DFT results

triclinic YCu4O8(001) slab (P-1) by r2SCAN → surface energy per unit area 0.2 J/m²
orthorhombic Ge2O3(SO4) (Pmn2_1) by r2SCAN (remark: signs depend on the cell's orientation) → second-order non-linear optical coefficient d32 1.08 pm/V, second-order non-linear optical coefficient d33 -0.71 pm/V, second-order non-linear optical coefficient d31 -0.60 pm/V
cubic InAl3Sb4(210) slab (P-43m), terminated by Sb over 2 Al, from the bulk band edges by r2SCAN+rVV10 → surface electron affinity (EA) 3.6 eV
hexagonal GdAuIn(11-21) slab (P-62m), terminated by AuIn over Gd and, on the other side, terminated by 2 Au over 2 Gd by r2SCAN → mean E_surf 1.05 J/m², mean surface stress (fxx + fyy)/2 (tension positive) 1.2 N/m
monoclinic (NH4)3Fe(PO3F)2F2 (P2_1/m) by r2SCAN+U+rVV10 → Fe-site Vzz -1.67 ×10²¹ V/m², (Vxx − Vyy)/Vzz at the Fe site 0.05
rhombohedral Ca2Co3Cd (R-3m) by LDA → net spin moment 0.5 μ_B/atom
orthorhombic La3HfN4 (Pmn2_1) by r2SCAN → mean Bader basin volume V_Bader of La 23.3 Å^3, mean Bader basin volume V_Bader of Hf 13.6 Å^3, mean Bader basin volume V_Bader of N 18.7 Å^3
tetragonal Ta3W5 (P4/mmm) by r2SCAN → D(EF) with spin-orbit interaction 0.44 per eV per atom, atomization energy per atom with SOC 7.68 eV per atom